DFT results

With r2SCAN meta-GGA, we obtain for Ag2B2SeTe3 (C2) (+1.5% biaxial strain in the (001) plane) an energy relative to the unstrained cell of 2.732 meV/atom and a mean in-plane stress, positive in tension of 1.250 GPa.